| crystal | space group | system | functional | calculated band gap [eV] |
|---|---|---|---|---|
| AlIrMnPd | I-4m2, No. 119 | - | DFT (r2SCAN) | 0.00 |
| In3Zr | I4/mmm, No. 139 | - | DFT (r2SCAN) | 0.00 |
| RuScSn4 | I4/mcm, No. 140 | - | DFT (r2SCAN) | 0.00 |
| Fe3Ge2Pb | P-6m2, No. 187 | lattice fixed to that of Fe3Sn2Pb | DFT-PBEsol | 0.00 |
| LaP2S7Tl2 | C2/m, No. 12 | - | hybrid DFT (HSE06) | 3.06 |
| AgBiMg | R3m, No. 160 | - | r2SCAN+rVV10 | 0.00 |
| Bi3BrSe4 | C2/m, No. 12 | - | hybrid DFT (HSE06) | 1.57 |
| As2PSc6Se3 | C2/m, No. 12 | +2.4% uniaxial deformation along [100], cell otherwise fixed | HSE03 | 0.00 |